Computed values

r²SCAN run on Ti2CN (Pmma) finished: unit cell volume = 313.3 Å³, number of atoms in the cell = 32, volume per atom = 9.790 Å³
HSE run on CaAlTiN3 (Cmcm) finished: unit cell volume (Z = 4) = 295.2 Å³
BEEF-vdW run on Cr8Al3C (P422) finished: unit cell volume = 143.6 Å³, number of formula units Z = 1
DFT-LDA run on rock-salt InN (Fm-3m) finished: unit cell volume (8 atoms) = 97.24 Å³, volume per atom = 12.16 Å³
r2SCAN+D3(BJ) run on Zn5S4Te (I-4m2) finished: unit cell volume = 417.4 Å³, number of formula units Z = 2, volume per atom = 20.87 Å³
PET-OMat-S (machine-learned potential) run on Zn3STe2 (P3m1) finished: unit cell volume = 158.2 Å³, number of atoms in the cell = 6
Stillinger-Weber (force field) run on Cd4Hg2S3TeSe2 (Cm) finished: unit cell volume (24 atoms) = 653.8 Å³, volume per atom = 27.24 Å³
HSE12s run on BaMgAu2 (R-3m) finished: unit cell volume (hexagonal axes) = 330.5 Å³, number of formula units Z = 3
GGA-PBEsol run on K4AuCuAsP (Cm) finished: unit cell volume = 431.5 Å³, number of formula units Z = 2
HISS run on NbRuRhGa (F-43m) finished: unit cell volume = 231.2 Å³, number of atoms in the cell = 16
r2SCAN+rVV10 run on CsAgBiBr5 (C2/c) finished: unit cell volume (32 atoms) = 1177 Å³
r2SCAN+rVV10 run on BaMgSn2Se6 (C2/c) finished: unit cell volume = 1172 Å³, number of atoms in the cell = 40
r2SCAN+D3(BJ) run on Ag4I3Br (I-42m) finished: unit cell volume = 534.9 Å³, number of formula units Z = 2, volume per atom = 33.43 Å³
GGA-PBEsol run on AuAlS2 (P42/m) finished: unit cell volume (Z = 2) = 201.4 Å³
HSE run on monoclinic Nd2Ti2O7 (P21) finished: unit cell volume (Z = 4) = 542.5 Å³, volume per atom = 12.33 Å³
r²SCAN run on Sc3PdN (Cmcm) finished: unit cell volume (Z = 4) = 332.8 Å³